DFT results

HSE06 with spin-orbit coupling where it matters, averaged at 300 K, over all directions run on CuMg2InSe4 (space group Pmn21), carriers: holes finished: mean hole mass in HSE06 = 1.44 mₑ